Li4(O2)F3 in R-3m / DFT (PBEsol) / cell volume (hexagonal axes) 225.2 Å³ / number of formula units Z 3
Ta6Nb4O7 in P4/mmm / r2SCAN meta-GGA / volume of the unit cell (34 atoms) 453.2 Å³
Pb3Si2C3 in Fmm2 / PET-MAD-S 1.6 (machine-learned potential) / unit-cell volume (32 atoms) 642.7 Å³
BZO in I4/mcm / r2SCAN meta-GGA / conventional cell volume (20 atoms) 297.3 Å³ / volume per atom 14.87 Å³